First-principles data

DFT (PBEsol) predicts that Li2N7Y6 in #166 has an intrinsic (phonon-limited) resistivity along the easy transport direction at 300 K of 68.76 μΩ-cm, a ratio of the largest to the smallest principal resistivity of 2.34, a phonon-limited electrical resistivity at 77 K from the Ziman formula of 5.27 μΩ-cm, a phonon-limited TCR at 300 K of 0.460 % per K, a τ_Drude(300 K) of 16.4 fs and a Drude plasma frequency ωp from PBEsol of 1.87 eV.
r2SCAN meta-GGA predicts that CaScRh2 in P4/mmm has an intrinsic (phonon-limited) resistivity along the easy transport direction at 300 K of 3.37 μΩ-cm.
r2SCAN meta-GGA predicts that CaSrZn in #129 has an intrinsic (phonon-limited) resistivity along the easy transport direction at 300 K of 25.13 μΩ-cm.
r2SCAN meta-GGA predicts that AlBCr in #63 (spin-orbit: if heavy) has an intrinsic (phonon-limited) resistivity along the easy transport direction at 300 K of 17.11 μΩ-cm, a ratio of the largest to the smallest principal resistivity of 6.01, an electrical resistivity due to phonon scattering at 77 K in the Ziman approximation, using r2SCAN with any correction for spin-orbit interaction of 1.49 μΩ-cm, a r2SCAN phonon-limited temperature coefficient of resistivity α at 300 K with any correction for spin-orbit coupling of 0.481 % per K, a r2SCAN Drude scattering time τ of electrons at 300 K, including any SOC correction of 45.5 fs and a Drude plasma energy at the r2SCAN level, with any correction for the spin-orbit interaction of 1.91 eV.
DFT (PBEsol) predicts that BN3Zr4 in #221 has an intrinsic (phonon-limited) resistivity along the easy transport direction at 300 K of 20.53 μΩ-cm, a ratio of the largest to the smallest principal resistivity of 1.00, a phonon-limited electrical resistivity at 77 K from the Ziman formula of 1.69 μΩ-cm, a phonon-limited TCR at 300 K of 0.451 % per K, a τ_Drude(300 K) of 8.5 fs and a Drude plasma frequency ωp from PBEsol of 5.30 eV.